Calculated properties

| Crystal | Space group | Functional | Minimum silicon–oxygen bond distance d_min [angstrom] | Minimum lead–oxygen bond distance d_min [angstrom] | Minimum cesium–oxygen bond distance d_min [angstrom] |
|---|---|---|---|---|---|
| Cs2 O7 Pb2 Si2 | #164 | r2SCAN | 1.63 | 2.21 | 3.15 |